Q: What does phonons at Γ and the response to a field (r²SCAN) give for ZnBeGe2N4 (space group I-4)?
A: The ε$_{s}$ (AMSET input) is 9.7 and the effective phonon energy for polar optical scattering is 95 meV.

Task: estimate the phonons at Γ and the response to a field (r²SCAN+rVV10) result for La$_{2}$GeCl$_{2}$ (space group P$\bar{3}$m1) (temperature: 900, bands: hse06, carriers: electrons, doping: 19).
Answer: ε$_{s}$ (AMSET input) 24.1 and effective phonon energy for polar optical scattering 25 meV

Task: estimate the phonons at Γ and the response to a field (r²SCAN+rVV10) result for Cs$_{2}$Pd$_{3}$SnSe$_{6}$ (space group R$\bar{3}$m) (temperature: 300, bands: hse06, carriers: holes, doping: 19).
Answer: ε$_{s}$ (AMSET input) 11.2 and effective phonon energy for polar optical scattering 13 meV